KTh2V3O12 (space group C2/c, No. 15) by r²SCAN → E above hull 0.0 meV/atom, cohesive energy of the solid 6.50 eV/atom, density 5.35 g/cm³, SOC-corrected formation energy -3.124 eV/atom
MgLa3Y2 (space group P4/mmm, No. 123) by HSE → calculated bandgap 0.00 eV
NaY(PO4)F (space group C2/m, No. 12) by r²SCAN → first-neighbor distance r(P–O) 1.53 Å, first-neighbor distance r(Y–F) 2.27 Å, first-neighbor distance r(Na–F) 2.42 Å
NaScSi2O6 (space group C2/c) by r²SCAN → static dielectric constant ε_0 8.1
Ba6HfNb4O18 (space group R-3m), temperature: 600 by Boltzmann equation in PET-MAD, on a structure that the potential relaxed and DFT didn't → off-diagonal fraction κ_OD/κ_L at 600 K (phonon Boltzmann transport, MLFF) 37.90 %, MLIP-BTE ratio of four-phonon to total scattering for heat-conducting modes at T = 600 K 10.8 %, κ-weighted median phonon MFP (MLIP, BTE, 600 K) 6.0 nm, κ_L along a at 600 K (MLIP, BTE) 1.88 W m⁻¹ K⁻¹, κ_lat along the b axis at 600 K from the phonon Boltzmann equation with a machine-learned potential 1.88 W m⁻¹ K⁻¹, κ_L along c at 600 K (MLIP-BTE) 1.56 W m⁻¹ K⁻¹
9R-BaSiO3 by HSE → ΔH_f -2.83 eV/atom [experimental value: BaSiO3 (amorphous): formation enthalpy = -376 kcal/mol (298 K, glassy)]
LaIr2Ga2 (space group I4/mmm), neutral Ga vacancy, 25-atom cell, from the pure elements by MACE-MPA-0 (machine-learned potential) → E_form 2.46 eV
LaYIr2Ge4 (space group Immm, No. 71) by r²SCAN → small-sphere absorption in water over the 400–700 nm range 12 μm²/μm³, small-sphere absorption in water over the 700–1350 nm range 7.2 μm²/μm³